Simulation summary

Compound; Symmetry; Theory; Unit cell volume [Å³]; Number of formula units Z
NbTe2; P63/mmc; PBE+D3(BJ); 149.5; 2